Calculated properties

Ag3PtRh3O8 [C2/m, No. 12]
functional: r2SCAN meta-GGA
formation energy per atom: -0.65 eV atom⁻¹

Sc2NiAg [P4/mmm]
functional: r2SCAN meta-GGA
formation energy per atom: -0.30 eV atom⁻¹

CaScCF [P2/m, No. 10]
functional: r2SCAN meta-GGA
formation energy per atom: -1.77 eV atom⁻¹

Ca3Y2C10 [C2/m, No. 12]
functional: r2SCAN meta-GGA
formation energy per atom: -0.23 eV atom⁻¹

Zr5Sn3P [P6_3/mcm, No. 193]
functional: r2SCAN meta-GGA
formation energy per atom: -0.93 eV atom⁻¹

As2SSe2 [R-3m, No. 166]
functional: TM
remark: doubtful: it includes the strain energy of another functional's geometry
formation energy per atom: -0.13 eV atom⁻¹

rutile (titanium dioxide)
functional: revPBE+D3
formation energy per atom: -2.92 eV atom⁻¹
expt.: formation enthalpy -218 kcal/mol (rutile, 298 K)

CsAg3Cl4 [Cmmm, No. 65]
functional: r²SCAN+rVV10
formation energy per atom: -0.96 eV atom⁻¹

La4Zn2InAl [R-3m]
functional: r2SCAN meta-GGA
formation energy per atom: -0.42 eV atom⁻¹

K2U2MoO10 [P21/c]
functional: r2SCAN meta-GGA
formation energy per atom: -2.84 eV atom⁻¹

zinc-blende CdTe [F-43m]
functional: DFT (PBE)
formation energy per atom: -0.46 eV atom⁻¹
expt.: formation enthalpy -92 kJ/mol, or -0.477 eV/atom (298 K)

Ge6SiO8 [F-43m, No. 216]
functional: MS1
remark: doubtful: it includes the strain energy of another functional's geometry
formation energy per atom: -1.49 eV atom⁻¹

MoCo2Ga [I4/mmm, No. 139]
functional: RPA@r²SCAN
remark: doubtful: it includes the strain energy of another functional's geometry
formation energy per atom: -0.03 eV atom⁻¹

Ni2Sn3 [P-3m1, No. 164]
functional: LAK
remark: doubtful: it includes the strain energy of another functional's geometry
formation energy per atom: 0.17 eV atom⁻¹

indium vanadate-III
functional: HSE06 hybrid DFT
formation energy per atom: -2.13 eV atom⁻¹

HfZrRuZn [I4/mmm]
functional: r²SCAN+SOC
formation energy per atom: -0.51 eV atom⁻¹

CaCuPtO4 [C2/c]
functional: r2SCAN meta-GGA
formation energy per atom: -1.45 eV atom⁻¹

Sr3Ca3Ag4 [Amm2]
functional: r2SCAN meta-GGA
formation energy per atom: -0.24 eV atom⁻¹

LiZnFeO3 [C2, No. 5]
functional: r2SCAN meta-GGA
formation energy per atom: -1.79 eV atom⁻¹

MgGa2Al3 [C2/m, No. 12]
functional: r2SCAN meta-GGA
formation energy per atom: 0.02 eV atom⁻¹

YNi2Ga2 [I4/mmm]
functional: r²SCAN+rVV10
formation energy per atom: -0.59 eV atom⁻¹

Cs3Mg2CdCl9 [P-3m1, No. 164]
functional: r²SCAN+rVV10
formation energy per atom: -2.18 eV atom⁻¹

W8AlC3 [P422, No. 89]
functional: MS2
remark: doubtful: it includes the strain energy of another functional's geometry
formation energy per atom: 0.45 eV atom⁻¹

CsCuZrS3 [Cmcm, No. 63]
functional: MS2
formation energy per atom: -1.38 eV atom⁻¹